First-principles data

AuSb (Cmcm, no. 63) by r²SCAN+rVV10 -> spectral reflectance R(λ) at 450 nm 65 %, spectral reflectance R(λ) at 550 nm 66 %, spectral reflectance R(λ) at 633 nm 68 %, spectral reflectance R(λ) at 650 nm 68 %